Simulation summary

Calculations on Pb substituting for Ge in Sc2GeSe4 [I41/amd] (1 in 4) with HSE06 (remark: doubtful: it includes the strain energy of another functional's geometry) yield a substitution energy of -0.74 eV. Calculations on amorphous B50Si50 at 2.318 g/cm³ with r²SCAN+rVV10 (remark: a learned potential made the glass) yield a pressure of -2.9 GPa. Calculations on wurtzite GaP [P63mc] with r2SCAN yield a magnetic moment of 0.00 μB/atom. With r2SCAN, we obtain for C2HN3 [Cmc21] a rms displacement at 298 K (C, a) of 0.049 Å, a rms displacement at 298 K (C, b) of 0.048 Å, a rms displacement at 298 K (C, c) of 0.046 Å, a rms displacement at 298 K (H, a) of 0.110 Å, a rms displacement at 298 K (H, b) of 0.157 Å and a rms displacement at 298 K (H, c) of 0.108 Å. Calculations on ThCr2Si2-type LaCo2Si2 with r2SCAN yield a highest mode slope of 3.4 cm-1/GPa, a highest mode Gruneisen parameter of 0.96, a least Gruneisen parameter of modes from 50 cm-1 of 0.91 and a bulk modulus of 106 GPa. Calculations on cubic NaKInGaF6 [#216] with HSE06+BSE yield a binding energy of the lowest direct exciton of 0.944 eV, an energy of the lowest bright exciton of 4.242 eV and a refractive index at 589 nm with excitons of 1.862. Calculations on a neutral N vacancy in monoclinic Ba2CeYTi2N6 [#4] with r2SCAN yield a change of the net moment by a vacancy of 0.96 μB. With r2SCAN, we obtain for orthorhombic Cu3MnTe2S2 [#35] a plasma frequency of 2.06 eV, a rms Fermi velocity of 3.19 ×10⁵ m/s, a resistivity times mean free path of 40.0 ×10⁻¹⁶ Ω m², a lowest plasma frequency of 1.56 eV, a highest plasma frequency of 2.77 eV and a resistivity times mean free path along best axis of 24.0 ×10⁻¹⁶ Ω m². Calculations on monoclinic zirconium titanium cobalt germanide (ZrTi3Co2Ge2) [#6] with optB88-vdW (remark: doubtful: it includes the strain energy of another functional's geometry) yield a formation energy of -0.53 eV/atom. Calculations on trigonal Pt-Al compound Pt2Al3 [#164] with r2SCAN yield a states at Fermi level with spin-orbit coupling of 0.17 per eV per atom and a cohesive energy with spin-orbit coupling of 5.28 eV/atom. Calculations on monoclinic neodymium titanium oxide (Nd2Ti2O7) [#4] with HSE06+D3 yield a static dielectric constant of 32.3. In experiments on it, the static permittivity is 36.5 ((110) layered perovskite, at microwave frequency). Calculations on monoclinic aluminum oxide (Al3O4) [#11] with r²SCAN+rVV10 yield a density of 3.42 g/cm³, an energy above competing phases of 112 meV/atom, a cohesive energy of 6.33 eV/atom and a states at Fermi level of 0.06 per eV per atom. Calculations on the (11-20) surface of PbPtF6 [R-3m] (ending in 2 F over PbPtF2, from the bulk band edges) with HSE06 yield a surface electron affinity of 5.63 eV. With SOGGA11-X, we obtain for Ga2BPAs2 [Imm2] (+1% biaxial strain in the (001) plane) a theoretical band gap of 2.77 eV. With r²SCAN+rVV10+SOC, we obtain for In3AlPAs3 [Pmm2] (at 2 GPa) a theoretical band gap of 0.89 eV. Calculations on tetragonal barium vanadium oxide (BaV7O9) [#123] with r²SCAN+U (remark: metallic, and in good metals electrons carry most of the heat) yield a bulk over shear modulus of 1.52, a longitudinal sound speed of 7.50 km/s, a transverse sound speed of 4.44 km/s, a mean sound speed of 4.92 km/s, a Debye temperature of 653 K and a minimum lattice thermal conductivity of 1.8 W/(m K).